Computed values

With r2SCAN, with independent particles, we obtain for distrontium rhodate (#142) a film's extinction coefficient k at 248 nm of 0.60 and a film's refractive index n at 248 nm of 2.36.